First-principles data

| crystal | symmetry | theory | 5d orbital population per Sm atom (occupied states) | 3p orbital population per Si atom (occupied states) | occupied Si 3p band center relative to the Fermi level [eV] | 2p orbital population per C atom (occupied states) | occupied C 2p band center relative to the Fermi level [eV] |
|---|---|---|---|---|---|---|---|
| Sm5Si3C | P63/mcm, No. 193 | r²SCAN | 2.0 | 3.1 | -1.49 | 3.2 | -1.46 |